Formula, Space group, System, Method, Remark, Result
MgO₆V₂Zn, Cm, -, r2SCAN+U, -, electron effective mass m* 6.70 m_e
RbKPdP2, Cmc21, (010) surface, r2SCAN+rVV10, -, γ_surf 0.47 J m-2
non-crystalline Si₀.₅₃Al₀.₄₇OxNy (N/(N+O) = 0.22), -, -, r2SCAN+rVV10, a learned potential made the glass, volumetric mass density 2.828 g/cc; Young modulus 127.509 GPa; avg. CN of cations 4.137; average bond length d_avg 1.742 Å; E_form -2.580 eV/atom
Ca₅N₆Si₂, C2/m, -, r²SCAN, -, elastic stiffness constant C44 48.9 GPa; elastic stiffness constant C55 70.1 GPa; elastic stiffness constant C66 35.5 GPa; elastic stiffness constant C15 -2.4 GPa; elastic stiffness constant C25 -24.6 GPa; elastic stiffness constant C35 11.5 GPa